Computed values

At the r2SCAN meta-GGA level, the Sr-Mg-In compound SrMg4In (space group Pmma) shows a Fermi-level DOS projected onto Sr 4d orbitals (per eV per Sr atom) of 0.67, a Fermi-level DOS projected onto In 5s orbitals (per eV per In atom) of 0.028 and a Fermi-level DOS projected onto In 5p orbitals (per eV per In atom) of 0.28.

At the r2SCAN meta-GGA level, CaCu8As4 (space group I4/m) shows a Fermi-level DOS projected onto Ca 3d orbitals (per eV per Ca atom) of 0.18, a Fermi-level DOS projected onto Cu 3d orbitals (per eV per Cu atom) of 0.14, a Fermi-level DOS projected onto As 4s orbitals (per eV per As atom) of 0.020 and a Fermi-level DOS projected onto As 4p orbitals (per eV per As atom) of 0.49.

At the r2SCAN meta-GGA level, Zr2Pd9Cu (space group P4/mmm) shows a Fermi-level DOS projected onto Zr 4d orbitals (per eV per Zr atom) of 0.26, a Fermi-level DOS projected onto Pd 4d orbitals (per eV per Pd atom) of 0.45 and a Fermi-level DOS projected onto Cu 3d orbitals (per eV per Cu atom) of 0.25.

According to r2SCAN+rVV10, SrAg2GeTe4 (space group I222) has a Fermi-level DOS projected onto Ag 4d orbitals (per eV per Ag atom) of 0.023, a Fermi-level DOS projected onto Sr 4d orbitals (per eV per Sr atom) of 0.028, a Fermi-level DOS projected onto Ge 4s orbitals (per eV per Ge atom) of 0.058, a Fermi-level DOS projected onto Ge 4p orbitals (per eV per Ge atom) of 0.008, a Fermi-level DOS projected onto Te 5s orbitals (per eV per Te atom) of 0.001 and a Fermi-level DOS projected onto Te 5p orbitals (per eV per Te atom) of 0.068.

According to r2SCAN meta-GGA, TbB2C2 (space group P4/mbm) has a Fermi-level DOS projected onto Tb 5d orbitals (per eV per Tb atom) of 0.51, a Fermi-level DOS projected onto B 2p orbitals (per eV per B atom) of 0.096 and a Fermi-level DOS projected onto C 2p orbitals (per eV per C atom) of 0.065.

At the r2SCAN+rVV10 level, RbRhPuS3 (space group P21/m) shows a Fermi-level DOS projected onto Rh 4d orbitals (per eV per Rh atom) of 1.00, a Fermi-level DOS projected onto Pu 6d orbitals (per eV per Pu atom) of 0.11, a Fermi-level DOS projected onto Pu 5f orbitals (per eV per Pu atom) of 1.69 and a Fermi-level DOS projected onto S 3p orbitals (per eV per S atom) of 0.19.

According to r2SCAN+rVV10, PrAgSb2 (space group P4/nmm) has a Fermi-level DOS projected onto Pr 5d orbitals (per eV per Pr atom) of 0.17, a Fermi-level DOS projected onto Ag 4d orbitals (per eV per Ag atom) of 0.041, a Fermi-level DOS projected onto Sb 5s orbitals (per eV per Sb atom) of 0.022 and a Fermi-level DOS projected onto Sb 5p orbitals (per eV per Sb atom) of 0.26.

At the r2SCAN+rVV10 level, DyPo (space group Fm-3m) shows a Fermi-level DOS projected onto Dy 5d orbitals (per eV per Dy atom) of 1.04 and a Fermi-level DOS projected onto Po 6p orbitals (per eV per Po atom) of 0.080.

At the r2SCAN meta-GGA level, the Zr-Co-Zn compound Zr3Co2Zn3 (space group P-62m) shows a Fermi-level DOS projected onto Zr 4d orbitals (per eV per Zr atom) of 0.97, a Fermi-level DOS projected onto Co 3d orbitals (per eV per Co atom) of 0.44 and a Fermi-level DOS projected onto Zn 3d orbitals (per eV per Zn atom) of 0.015.

According to r2SCAN meta-GGA, the Hf-Rh-Au compound HfRhAu (space group P4/nmm) has a Fermi-level DOS projected onto Hf 5d orbitals (per eV per Hf atom) of 0.63, a Fermi-level DOS projected onto Rh 4d orbitals (per eV per Rh atom) of 0.46 and a Fermi-level DOS projected onto Au 5d orbitals (per eV per Au atom) of 0.036.

According to r2SCAN meta-GGA, Ba2IrAuC (barium iridium gold carbide) (space group P4/mmm) has a Fermi-level DOS projected onto Ba 5d orbitals (per eV per Ba atom) of 0.63, a Fermi-level DOS projected onto Ir 5d orbitals (per eV per Ir atom) of 0.34, a Fermi-level DOS projected onto Au 5d orbitals (per eV per Au atom) of 0.027 and a Fermi-level DOS projected onto C 2p orbitals (per eV per C atom) of 0.36.

At the r2SCAN meta-GGA level, the Ca-Mg-In compound Ca3Mg3In8 (space group Immm) shows a Fermi-level DOS projected onto Ca 3d orbitals (per eV per Ca atom) of 0.31, a Fermi-level DOS projected onto In 5s orbitals (per eV per In atom) of 0.065 and a Fermi-level DOS projected onto In 5p orbitals (per eV per In atom) of 0.29.

At the r2SCAN meta-GGA level, FePdAs6 (iron palladium arsenide) (space group C2/m) shows a Fermi-level DOS projected onto Fe 3d orbitals (per eV per Fe atom) of 0.022, a Fermi-level DOS projected onto Pd 4d orbitals (per eV per Pd atom) of 0.021, a Fermi-level DOS projected onto As 4s orbitals (per eV per As atom) of 0.003 and a Fermi-level DOS projected onto As 4p orbitals (per eV per As atom) of 0.008.

According to r2SCAN meta-GGA, PrCoGa (space group Pnma) has a Fermi-level DOS projected onto Pr 5d orbitals (per eV per Pr atom) of 0.54, a Fermi-level DOS projected onto Co 3d orbitals (per eV per Co atom) of 0.57, a Fermi-level DOS projected onto Ga 4s orbitals (per eV per Ga atom) of 0.018 and a Fermi-level DOS projected onto Ga 4p orbitals (per eV per Ga atom) of 0.40.

At the r2SCAN meta-GGA level, the Ce-Cd-Tl compound CeCdTl (space group P6_3/mmc) shows a Fermi-level DOS projected onto Ce 5d orbitals (per eV per Ce atom) of 0.67, a Fermi-level DOS projected onto Ce 4f orbitals (per eV per Ce atom) of 0.35, a Fermi-level DOS projected onto Cd 4d orbitals (per eV per Cd atom) of 0.014, a Fermi-level DOS projected onto Tl 6s orbitals (per eV per Tl atom) of 0.013 and a Fermi-level DOS projected onto Tl 6p orbitals (per eV per Tl atom) of 0.45.

At the r2SCAN meta-GGA level, HfNb2As (hafnium niobium arsenide) (space group Cmcm) shows a Fermi-level DOS projected onto Hf 5d orbitals (per eV per Hf atom) of 0.42, a Fermi-level DOS projected onto Nb 4d orbitals (per eV per Nb atom) of 0.58, a Fermi-level DOS projected onto As 4s orbitals (per eV per As atom) of 0.007 and a Fermi-level DOS projected onto As 4p orbitals (per eV per As atom) of 0.045.

According to r2SCAN meta-GGA, the Ag-Zn compound AgZn2 (space group C2/m) has a Fermi-level DOS projected onto Ag 4d orbitals (per eV per Ag atom) of 0.037 and a Fermi-level DOS projected onto Zn 3d orbitals (per eV per Zn atom) of 0.005.

At the r2SCAN meta-GGA level, the Ba-Ca-Mg compound Ba2Ca2Mg15 (space group R-3m) shows a Fermi-level DOS projected onto Ba 5d orbitals (per eV per Ba atom) of 1.18 and a Fermi-level DOS projected onto Ca 3d orbitals (per eV per Ca atom) of 0.65.

At the r2SCAN meta-GGA level, the Ca-Mg-Au-Sn compound Ca2MgAu4Sn3 (space group P-4m2) shows a Fermi-level DOS projected onto Ca 3d orbitals (per eV per Ca atom) of 0.45, a Fermi-level DOS projected onto Au 5d orbitals (per eV per Au atom) of 0.094, a Fermi-level DOS projected onto Sn 5s orbitals (per eV per Sn atom) of 0.037 and a Fermi-level DOS projected onto Sn 5p orbitals (per eV per Sn atom) of 0.53.

According to r2SCAN meta-GGA, TaNbSi (tantalum niobium silicide) (space group Fmmm) has a Fermi-level DOS projected onto Ta 5d orbitals (per eV per Ta atom) of 0.61, a Fermi-level DOS projected onto Nb 4d orbitals (per eV per Nb atom) of 0.72 and a Fermi-level DOS projected onto Si 3p orbitals (per eV per Si atom) of 0.053.

At the r2SCAN meta-GGA level, Rb2Tl2RhO6 (rubidium thallium rhodium oxide) (space group C2/m) shows a Fermi-level DOS projected onto Tl 6s orbitals (per eV per Tl atom) of 0.017, a Fermi-level DOS projected onto Tl 6p orbitals (per eV per Tl atom) of 0.064, a Fermi-level DOS projected onto Rh 4d orbitals (per eV per Rh atom) of 1.80 and a Fermi-level DOS projected onto O 2p orbitals (per eV per O atom) of 0.21.

According to r2SCAN meta-GGA, the Rh-Pd-Ag compound RhPd6Ag (space group C2/m) has a Fermi-level DOS projected onto Rh 4d orbitals (per eV per Rh atom) of 1.58, a Fermi-level DOS projected onto Pd 4d orbitals (per eV per Pd atom) of 0.91 and a Fermi-level DOS projected onto Ag 4d orbitals (per eV per Ag atom) of 0.13.

At the r2SCAN meta-GGA level, the Sc-Ir-Ga compound Sc3Ir2Ga9 (space group Immm) shows a Fermi-level DOS projected onto Sc 3d orbitals (per eV per Sc atom) of 0.42, a Fermi-level DOS projected onto Ir 5d orbitals (per eV per Ir atom) of 0.44, a Fermi-level DOS projected onto Ga 4s orbitals (per eV per Ga atom) of 0.017 and a Fermi-level DOS projected onto Ga 4p orbitals (per eV per Ga atom) of 0.12.

According to r2SCAN meta-GGA, HfPt5Si (hafnium platinum silicide) (space group P4/mmm) has a Fermi-level DOS projected onto Hf 5d orbitals (per eV per Hf atom) of 0.072, a Fermi-level DOS projected onto Pt 5d orbitals (per eV per Pt atom) of 0.090 and a Fermi-level DOS projected onto Si 3p orbitals (per eV per Si atom) of 0.14.